BeHgS2 (space group I-42d, no. 122) was studied in r2SCAN+rVV10, where its conventional cell volume equals 303.5 Å³ and its number of atoms in the cell equals 16.
Within r2SCAN, In2Pt9La (space group R-3m, no. 166) is found to have a conventional cell volume (hexagonal axes) of 657.4 Å³, a number of atoms in the cell of 36 and a volume per atom of 18.26 Å³.